compound & symmetry & case & theory & remark & result \\
\hline
Nb3TeI3Cl4 & P3m1 & - & r2SCAN + spin-orbit coupling & - & valence spin splitting 0.00 meV; conduction spin splitting 2 meV; conduction spin splitting coefficient α 0.07 eV Å \\
PbCuAsS3 & Pmn21 & - & rev-vdW-DF2 & - & energy of formation -0.35 eV/atom \\
Pd15Zn4Bi & P4/mmm & - & DFT (r2SCAN) & - & states at Fermi level with spin-orbit coupling 0.84 per eV per atom \\
As$_6$Ru$_7$Sc$_4$ & Im-3m, cubic & - & DFT (r2SCAN) & - & magnetisation 0.025 T; spin polarisation at Fermi level 23 % \\
CaYAsS & R3m & - & PBEsol on HSE06 bands + spin-orbit coupling & - & electron mobility at 300 K (mean over directions) 138.0 cm²/(V s); electron mobility at 300 K (in the basal plane) 139.1 cm²/(V s); electron mobility at 300 K (along c) 135.7 cm²/(V s); hole mobility at 300 K (mean over directions) 88.25 cm²/(V s); hole mobility at 300 K (in the basal plane) 101.2 cm²/(V s); hole mobility at 300 K (along c) 62.34 cm²/(V s) \\
NbS$_2$Ti & Imm2, orthorhombic & - & DFT (PBEsol) & - & density 5.76 g/cm³; energy above competing phases -3 meV/atom; states at Fermi level 0.51 per eV per atom \\
Ni$_4$SbZr & F-43m, cubic & - & hybrid DFT (HSE06) & - & net moment 0.20 μB/atom \\
Co$_2$GeLaN & Cmcm, orthorhombic & - & DFT (r2SCAN) & - & bulk modulus 128 GPa \\
Ta2NbW5 & Fmmm & - & DFT (r2SCAN) & - & density of states within about 0.4 eV of the Fermi level 0.523 states/eV per atom \\
Hf3C2Sb & P63/mmc & neutral Hf interstitial, 36-atom cell & DFT (r2SCAN) & - & largest shift of a host atom 2.330 Å \\
Hf2ON2 & P1 & - & DFT (r2SCAN) & - & elastic constant (C11) 374 GPa; elastic constant (C12) 152 GPa; elastic constant (C13) 150 GPa; elastic constant (C22) 373 GPa; elastic constant (C23) 154 GPa; elastic constant (C33) 374 GPa \\
LiTiRhPb & F-43m & at 5 GPa & DFT (r2SCAN) & - & volume 15.5 Å³/atom \\
KNiBr3 & P63/mmc & - & hybrid DFT (HSE06) & - & calculated least direct gap 3.59 eV \\
Cu2HgGeSTe2Se & Cm & - & hybrid DFT (HSE06) & doubtful & calculated smallest direct gap 0.509 eV \\
ordered Hf$_{0.5}$Ti$_{0.5}$O$_2$ & I4$_1$/a, tetragonal & Nb-on-Ti substitution (NbTi) & r2SCAN with HSE06 band edges & further charges may be stable & zero phonon line (hole capture at charge 0) 3.92 eV; relaxation energy (hole capture at charge 0) 0.71 eV; mean phonon energy (hole capture at charge 0) 85 meV; lower bound on the Huang Rhys factor (hole capture at charge 0) 8.4; emission peak if radiative (hole capture at charge 0) 3.21 eV \\
C$_6$H$_6$BBrO$_2$ & P-1, triclinic & - & r2SCAN+rVV10 & - & energy of formation -0.45 eV/atom \\